When MoFe2ScN [P4/mmm] is calculated with HSE06, the total magnetic moment per formula unit is 0.00 μB.